With r2SCAN, we obtain for Zr3C (R-3c) a total moment μ_tot of 0.00 μB per formula unit.